First-principles data

C₁₂H₈CuN₁₀ (space group P2₁/c)
functional: r2SCAN+rVV10
net spin moment: 0.03 μ_B/atom

perovskite YScO₃, substitutional zirconium on the yttrium site (Zr_Y)
functional: r2SCAN with HSE06 band edges
donor level (1+/0) above E_v: 5.04 eV
donor level (1+/0) below E_c: 1.29 eV
acceptor level (0/1-) above E_v: 5.32 eV
acceptor level (0/1-) below E_c: 1.01 eV
double acceptor level (1-/2-) above E_v: 5.65 eV
double acceptor level (1-/2-) below E_c: 0.68 eV

amorphous LaAlO3, P on O's site, mean over sites
functional: HSE06 hybrid DFT
remark: this method failed its lab check; a learned potential made the glass
donor level (1+/0) above E_v: 3.54 eV
donor level (1+/0) below E_c: 1.73 eV
acceptor level (0/1-) above E_v: 2.54 eV
acceptor level (0/1-) below E_c: 2.72 eV
transition level (1+/1-) above E_v: 3.04 eV
transition level (1+/1-) below E_c: 2.22 eV

BaGa₅Si₃ (space group Cm)
functional: r2SCAN meta-GGA
atomic volume: 21.1 Å3/atom

Ca₂InAlSe₅ (space group Cmc2₁), 300 K
functional: r2SCAN+rVV10
median heat-carrier MFP: 3.9 nm
median group velocity of heat-carrying phonons: 1.5 km/s
median heat-carrier lifetime: 2.7 ps

β-Al₀.₇₅In₀.₂₅GaO₃/β-Al₀.₅Ga₁.₅O₃, pseudomorphic on β-Ga₂O₃(001)
functional: a dielectric-dependent hybrid + SOC
remark: this method failed a lab check: barrier for holes
valence band offset ΔE_v (positive if lower in β-Al₀.₅Ga₁.₅O₃): -0.054 eV

LiGaSn₂O₆ (space group R3)
functional: r2SCAN meta-GGA
remark: without LO-TO splitting
ω_max(Γ): 713 cm^-1

Rb₄BeBr₆ (space group Cm)
functional: r2SCAN+rVV10
distance between the nearest beryllium and bromine atoms: 2.15 Å
distance between the nearest rubidium and bromine atoms: 3.25 Å

KTiPSe₅ (space group C2/m), p-type conduction
functional: HSE06 + SOC
Seebeck coefficient α for a doping density of 1e+18/cm³ at 600 K: 711 μV/K
Seebeck coefficient α for a doping density of 1e+19/cm³ at 600 K: 512 μV/K
Seebeck coefficient α for a doping density of 1e+20/cm³ at 600 K: 316 μV/K
Seebeck coefficient α for a doping density of 1e+21/cm³ at 600 K: 132 μV/K

CaYCu₂Ge₂ (space group P3̄m1)
functional: r2SCAN meta-GGA
lightness (L*): 80
color coordinate a*: -4
CIELAB b*: 19
C*: 19

HfTaRu2 (space group P4/mmm)
functional: r2SCAN meta-GGA
interband contribution to ε_2 at 3 eV: 22
interband contribution to ε_2 at 5 eV: 16

V₂MoRh (space group Cmcm)
functional: r2SCAN + SOC
magnetocrystalline anisotropy K: 0.18 MJ/m³
magnetocrystalline anisotropy (MCA): 0.021 meV per magnetic atom
μ₀M_spin: 0.20 T